Calculated properties

Sr3LaP3 in P213, at 600 K by r2SCAN+rVV10 -> 50% thermal conductivity accumulation frequency 43 1/cm, 90% thermal conductivity accumulation frequency 109 1/cm
Fm-3m CaF2(110) on R-3m RbLaO2(10-14), fit 2 by r2SCAN+rVV10 with HSE06 band edges -> VBO (film relative to the substrate) -3.41 eV, CBO (film relative to the substrate) 1.34 eV